Calculated properties

Ta₅ScO₁₄ (#5); HSE06; calculated band gap 4.35 eV